Q: What does DFT-HSE06 give for hafnium vanadium oxide (HfV4O12) (space group R3c)?
A: The unit cell volume (hexagonal axes) is 1682 Å³, the number of atoms in the cell is 102 and the volume per atom is 16.49 Å³.

Task: estimate the DFT-r2SCAN result for nickel gold carbide (Ni3AuC) (space group Pm-3m).
Answer: cell volume V 55.49 Å³ and number of formula units Z 1

Task: estimate the DFT (LDA) result for strontium indium tin hydride (SrInSnH) (space group P3m1).
Answer: cell volume (4 atoms) 91.39 Å³

Task: estimate the DFT-r2SCAN result for calcium magnesium zinc arsenide (CaMgZnAs2) (space group P3m1).
Answer: cell volume V (5 atoms) 109.8 Å³

Task: estimate the rev-vdW-DF2 result for SiC (space group P3m1).
Answer: volume of the unit cell 66.43 Å³, number of atoms in the cell 6 and volume per atom 11.07 Å³

Task: estimate the r2SCAN+SOC result for Ir2Ti2SiGe (space group P-6m2).
Answer: unit-cell volume 87.85 Å³ and number of formula units Z 1

Task: estimate the vdW-DF-cx result for fcc Sr.
Answer: unit cell volume (4 atoms) 191.0 Å³

Q: What does r2SCAN+U give for manganese titanium molybdenum oxide (Mn2TiMoO6) (space group P1)?
A: The conventional cell volume (10 atoms) is 113.0 Å³ and the volume per atom is 11.30 Å³.

Q: What does r2SCAN+rVV10 give for ScInSb2Te6 (space group R3m)?
A: The volume of the unit cell (hexagonal axes, Z = 3) is 955.2 Å³.

Q: What does DFT-r2SCAN give for Zr4Nb5WAl2 intermetallic (space group Amm2)?
A: The unit cell volume is 463.9 Å³ and the number of atoms in the cell is 24.

Task: estimate the r2SCAN+rVV10 result for indium niobium fluoride (InNbF8) (space group P2/c).
Answer: volume of the conventional unit cell (Z = 2) 278.4 Å³

Q: What does PET-OMAD-S+D3(BJ) (machine-learned potential) give for gold iridium sulfide (AuIrS2) (space group R-3m)?
A: The unit cell volume (hexagonal axes) is 218.9 Å³ and the number of formula units Z is 3.

Task: estimate the PET-OMAD-S (machine-learned potential) result for LiScCu4 (space group F-43m).
Answer: unit cell volume (24 atoms) 326.5 Å³

Task: estimate the WC result for In2TaNb3Ge4Sb2 (space group I4mm).
Answer: unit cell volume (24 atoms) 460.6 Å³ and volume per atom 19.19 Å³

Q: What does PBE+U give for Fe2TiO5 (space group C2/c)?
A: The unit cell volume is 344.3 Å³ and the number of atoms in the cell is 32.

Q: What does MACE-MPA-0 (machine-learned potential) give for hafnium ruthenium boride (HfRu2B2) (space group I4/mmm)?
A: The cell volume (10 atoms) is 119.8 Å³.